Calculated properties

DFT (r2SCAN) run on tetragonal Ti2NiPd5 (space group I4/mmm) finished: volume of the unit cell = 228.8 Å³, number of formula units Z = 2
r2SCAN+rVV10 run on trigonal Bi4MgTe7 (space group P-3m1) finished: volume of the unit cell (Z = 1) = 403.0 Å³